Simulation summary

La10Sn3Bi3 intermetallic (P-62m, hexagonal) was studied in r²SCAN+rVV10, where its density equals 7.20 g/cm³, its energy above competing phases equals 6 meV/atom, its cohesive energy equals 4.70 eV/atom and its states at Fermi level equals 0.61 per eV per atom. Within TASK, RbCsMgBr3Cl (Imm2, orthorhombic) is found to have a mean electron mass of 0.50 electron masses. Pt6TlSn intermetallic (P4/mmm, tetragonal) was studied in r²SCAN, where its states at the Fermi level per eV per atom of its element (Pt 5d) equals 0.69, its states at the Fermi level per eV per atom of its element (Tl 6s) equals 0.023, its states at the Fermi level per eV per atom of its element (Tl 6p) equals 0.016, its states at the Fermi level per eV per atom of its element (Sn 5s) equals 0.014 and its states at the Fermi level per eV per atom of its element (Sn 5p) equals 0.019. Mn5PdS8 (F-43m) was studied in r²SCAN, where its electrons per atom (filled shells, Mn 3d) equals 5.3, its band centre from the Fermi level (filled shells, Mn 3d) equals -3.45 eV, its electrons per atom (filled shells, Pd 4d) equals 9.0, its band centre from the Fermi level (filled shells, Pd 4d) equals -2.84 eV, its electrons per atom (filled shells, S 3p) equals 4.8 and its band centre from the Fermi level (filled shells, S 3p) equals -3.84 eV. Valence-band holes in HfZr3O8 (hafnium zirconium oxide) (P-1, triclinic) was studied in HSE06 + spin-orbit coupling, where its Seebeck coefficient at 300 K (doping 1e+18 per cm³) equals 679 μV/K, its Seebeck coefficient at 300 K (doping 1e+19 per cm³) equals 481 μV/K, its Seebeck coefficient at 300 K (doping 1e+20 per cm³) equals 286 μV/K and its Seebeck coefficient at 300 K (doping 1e+21 per cm³) equals 101 μV/K. Within r²SCAN+rVV10, GeO2(110) [P42/mnm] deposited on ZrO2(100) [P42/nmc], lattice match 2 is found to have a work of separation of 1.46 J/m², a shortest distance across of 1.79 Å and an interface dipole of 2.49 eV. Sc12Fe6Sn (Im-3) was studied in r²SCAN, where its elastic constant (C11) equals 112 GPa, its elastic constant (C12) equals 49.8 GPa and its elastic constant (C44) equals 38.4 GPa. Within HSE, Sr2AgRhO6 (strontium silver rhodium oxide) (P21/c, monoclinic) is found to have a calculated band gap of 0.00 eV. Ti2Cu (I4/mmm) was studied in r²SCAN (remark: metallic, and in good metals electrons carry most of the heat), where its electronic thermal conductivity by Wiedemann Franz at 300 K equals 28 W/(m K), its bulk over shear modulus equals 2.22, its longitudinal sound speed equals 6.08 km/s, its transverse sound speed equals 3.23 km/s, its mean sound speed equals 3.61 km/s, its Debye temperature equals 434 K and its minimum lattice thermal conductivity equals 1.1 W/(m K). C14H10BrN3 (Cc, monoclinic) was studied in r²SCAN+rVV10 shifted to the HSE06 gap, where its onset of direct absorption at 1 per μm equals 3.00 eV, its calculated onset above band gap equals 0.19 eV, its onset of direct absorption at 10 per μm equals 3.01 eV, its direct absorption at 589 nm equals 0.00 per μm and its efficiency of an ideal solar cell 0.5 μm thick by direct absorption equals 3.7 %. Mg2Co3Ga4 intermetallic (Fmmm, orthorhombic) was studied in r²SCAN, where its volume equals 14.7 Å³ per atom. Ti2Ga3 on CdSe(0001) was studied in r²SCAN with HSE06 band edges (remark: this method failed its lab check), where its electron barrier equals -0.55 eV and its hole barrier equals 1.96 eV. Within r²SCAN, LaPaN2Te (I4mm, tetragonal) is found to have a shear modulus of 39.7 GPa, a Young's modulus of 103 GPa, a Poisson ratio of 0.30, a density of 8.25 g/cm³, a hydrostatic bulk modulus of 82.9 GPa and a universal anisotropy index of 3.2. Within HSE, Sr2MnO3 (Immm) is found to have a volume of 14.8 Å³ per atom. Na2CeMnCl8 (P2/m) was studied in r²SCAN+U+rVV10, where its band centre from the valence band top (filled shells, Cl 3p) equals -2.26 eV. Cu2InAlSe4 (I-42m) was studied in HSE, where its energy of formation equals -0.70 eV per atom. Sr2AuAs (strontium gold arsenide) (Fm-3m, cubic) was studied in PET-OMAD-S (machine-learned potential), where its volume equals 26.5 Å³ per atom. ZrSe2 (zirconium diselenide) (P-3m1, trigonal) (temperature: 300) was studied in Boltzmann equation in r²SCAN+rVV10, where its mean lattice thermal conductivity at 300 K by the Boltzmann equation in r2SCAN equals 8.10 W/(m K), its lattice thermal conductivity in its worst direction at 300 K by the Boltzmann equation in r2SCAN equals 2.22 W/(m K), its ratio of the best direction's lattice thermal conductivity to the worst's at 300 K by the Boltzmann equation in r2SCAN equals 4.98, its mean width of the phonons, as a share of their frequency, at 300 K by the Boltzmann equation in r2SCAN equals 1.80 % and its share of the lattice thermal conductivity that is tunnelling between modes at 300 K by the Boltzmann equation in r2SCAN equals 1.00 %. Ba2In2As2P (C2/m, monoclinic) was studied in r²SCAN+rVV10, where its mean Bader charge (Ba) equals 1.36 e, its mean Bader charge (In) equals 0.54 e, its mean Bader charge (As) equals -1.19 e and its mean Bader charge (P) equals -1.41 e. MnBeZn2O4 (manganese beryllium zinc oxide) (I-42m, tetragonal) was studied in PET-OMat-S (machine-learned potential), where its lowest optical phonon at the zone centre (negative if imaginary) equals 141.4 cm⁻¹. La6CuSn2 intermetallic (P-62m, hexagonal) was studied in r²SCAN, where its states at the Fermi level equals 0.75 per eV per atom. Within r²SCAN + spin-orbit coupling, ZnInAsTe (R3m, rhombohedral) (remark: The undoped crystal's own electrons and holes change the coefficient by 10 μV/K or more up to 10¹⁸ per cm³ at 600 K and up to 10¹⁹ at 900 K, and the second set's often at heavier doping and lower temperature too. Those values hang on the gap, and on giving electrons and holes the same relaxation time. r2SCAN usually makes a gap too narrow. HSE06 gives these bands a gap of 0.81 eV) is found to have a undoped Seebeck coefficient (a, 300 K) of -668 μV/K, a undoped Seebeck coefficient (a, 600 K) of -330 μV/K, a undoped Seebeck coefficient (a, 900 K) of -220 μV/K, a undoped Seebeck coefficient (c, 300 K) of -611 μV/K, a undoped Seebeck coefficient (c, 600 K) of -276 μV/K and a undoped Seebeck coefficient (c, 900 K) of -162 μV/K. Within HSE, a (10-11)-oriented surface of Sc2Hf3N4 (scandium hafnium nitride) (P-3m1, trigonal) (film 8.1 angstroms in thickness) is found to have a work function of 3.39 eV. Within Boltzmann equation in r²SCAN+U, GdCuO2 (gadolinium copper oxide) (R-3m, rhombohedral) (temperature: 300, grain: 50) (remark: without scattering by spins) is found to have a mean lattice thermal conductivity at 300 K by the Boltzmann equation in r2SCAN+U of 19.17 W/(m K), a lattice thermal conductivity in its worst direction at 300 K by the Boltzmann equation in r2SCAN+U of 18.67 W/(m K), a ratio of the best direction's lattice thermal conductivity to the worst's at 300 K by the Boltzmann equation in r2SCAN+U of 1.08 and a mean lattice thermal conductivity in r2SCAN+U at 300 K in grains of 50 nm of 6.3 W/(m K).